| Formula | Space group | Theory | Result |
|---|---|---|---|
| Ca2AuBi | Fm-3m | hybrid DFT (HSE06) | unit-cell volume 440.7 Å³; number of formula units Z 4; volume per atom 27.54 Å³ |
| CuFeMn$_2$Sb$_2$ | No. 160 | PET-OMat-S (machine-learned potential) | unit cell volume (hexagonal axes, Z = 3) 319.0 Å³; volume per atom 17.72 Å³ |
| B20 cobalt monogermanide | No. 198 | DFT-PBEsol | unit cell volume (Z = 4) 96.18 Å³; volume per atom 12.02 Å³ |
| CoNi2Ga2Ge | Cmcm | DFT (r2SCAN) | cell volume (24 atoms) 329.5 Å³; volume per atom 13.73 Å³ |
| Cl$_2$CsLi | No. 15 | r²SCAN+rVV10 | cell volume V 924.5 Å³; number of formula units Z 8; volume per atom 28.89 Å³ |
| Al$_2$SrTl$_2$ | No. 139 | r²SCAN+rVV10 | volume of the unit cell (10 atoms) 260.9 Å³ |
| eta-AuSn$_4$ | No. 68 | DFT-PBEsol | cell volume V (20 atoms) 498.1 Å³ |
| BGa$_3$InSb$_5$ | No. 160 | r²SCAN+SOC | unit-cell volume (hexagonal axes, 30 atoms) 836.8 Å³; volume per atom 27.89 Å³ |
| H$_4$PdRb$_2$ | No. 139 | PET-OMAD-S (machine-learned potential) | cell volume V 287.1 Å³; number of atoms in the cell 14; volume per atom 20.51 Å³ |
| Cs3FeO3 | C2/m | r²SCAN+rVV10 | conventional cell volume (Z = 4) 635.0 Å³ |
| AlAsGa$_5$Sb$_5$ | No. 25 | PET-OMat-S (machine-learned potential) | cell volume 346.8 Å³; number of atoms in the cell 12 |
| Ti6Cr6SnGe5 | P21/m | DFT (r2SCAN) | unit cell volume (36 atoms) 566.6 Å³; volume per atom 15.74 Å³ |